First-principles data

Q: What does r2SCAN give for SrCaSi₂F₁₂ [P4̄2m, tetragonal]?
A: The total spin moment per formula unit is 0.00 μB.

Task: estimate the r²SCAN+rVV10 result for NaNbO2 [P63/mmc].
Answer: total magnetic moment 0.00 μB/formula unit

Q: What does r²SCAN+rVV10 give for KSnCl3 [P212121]?
A: The total magnetic moment per formula unit is 0.00 μB.

Q: What does r²SCAN+U give for RbFe₂F₇ [P4/mbm, tetragonal]?
A: The net magnetic moment is 0.00 μB per formula unit.

Task: estimate the r²SCAN+rVV10 result for BaC₆ [P6₃/mmc, hexagonal].
Answer: total magnetic moment 0.00 μB per formula unit

Task: estimate the r2SCAN result for TiPdSb [Pnma, orthorhombic].
Answer: magnetic moment 1.0 μB per formula unit

Q: What does HSE06+D3 give for Li₂TiBr₆ [R3̄, rhombohedral]?
A: The magnetic moment is 0.00 μB/formula unit.

Q: What does r2SCAN give for Rh5Mn [P-3m1] (remark: another spin order may be lower)?
A: The total spin moment per formula unit is 3.48 μB.

Q: What does HSE06 give for MnTe₇S₈O₃₂ [P1, triclinic] (remark: the magnetic order is undecided)?
A: The magnetic moment is 3.00 μB/formula unit.

Q: What does r²SCAN+rVV10 give for KBiP2Se6 [P21]?
A: The magnetic moment is 0.00 μB/formula unit.

Q: What does r2SCAN give for MnNi₂Sn₃O₉ [C2/c, monoclinic]?
A: The magnetic moment is 0.00 μB per formula unit.

Q: What does r2SCAN give for SrY3HfN5 [C2/m]?
A: The total magnetic moment is 0.00 μB/formula unit.

Q: What does WC give for rutile VO2 [P42/mnm]?
A: The net moment per formula unit is 1.00 μB.

Task: estimate the r2SCAN result for CsVNF₃ [R3m, rhombohedral].
Answer: magnetic moment 0.00 μB per formula unit

Task: estimate the r²SCAN+rVV10 result for Cs₆Sb₂Se₇ [R3, rhombohedral].
Answer: magnetic moment 0.00 μB per formula unit

Q: What does r²SCAN+U+rVV10 give for VCl3 [P-1]?
A: The total spin moment per formula unit is 0.00 μB.

Q: What does r²SCAN+rVV10 give for Pb₅O₄ [Pmmn, orthorhombic]?
A: The total spin moment is 0.00 μB per formula unit.

Task: estimate the WC result for Ni₂AuCu [Cmmm, orthorhombic] (remark: another spin order may be lower).
Answer: magnetic moment 0.62 μB/formula unit

Task: estimate the r2SCAN result for La₃Si₄ [Immm, orthorhombic] (remark: the magnetic order is undecided).
Answer: magnetic moment per formula unit 0.61 μB

Q: What does r2SCAN give for PdIn₄ [Im3̄m, cubic]?
A: The total spin moment is 0.00 μB/formula unit.

Task: estimate the r2SCAN result for KMoO₃ [Pm3̄m, cubic] (remark: the magnetic order is undecided).
Answer: magnetic moment per formula unit 0.14 μB

Q: What does LDA give for MnS [I4/mmm, tetragonal] (remark: other calculations of this phase find no net moment)?
A: The net moment per formula unit is 3.91 μB.

Q: What does MS-PBEl give for RbCuCrTe₂ [I4̄m2, tetragonal] (remark: another spin order may be lower)?
A: The total spin moment is 4.0 μB/formula unit.

Task: estimate the r²SCAN+rVV10 result for CrVO3 [R3c] (remark: not the ground state).
Answer: magnetic moment 5.0 μB/formula unit